DFT results

Crystal, Space group, Theory, Result
V4Fe3Co, P4/mmm, r²SCAN, magnetization 0.011 T; spin polarization ratio at the Fermi level 7 %
La2MgNi16, R3m, r²SCAN, magnetization 0.33 T; spin polarization ratio at the Fermi level -67 %
LiCdNp2O8, C2/m, r²SCAN, magnetization 0.073 T; spin polarization ratio at the Fermi level 100 %
FePd2Cu5, Pbam, r²SCAN, magnetization 0.44 T; spin polarization ratio at the Fermi level -48 %
Rb2KCeF6, P2_1/c, r2SCAN+U, magnetization 0.056 T
WNi6Rh2, C2/m, r²SCAN, magnetization 0.37 T; spin polarization ratio at the Fermi level -39 %
La5In2Te2, Cmce, r2SCAN+rVV10, magnetization 0.11 T; spin polarization ratio at the Fermi level 36 %
Sr3Np2PuN6, C2/m, r²SCAN, magnetization 0.59 T; spin polarization ratio at the Fermi level 100 %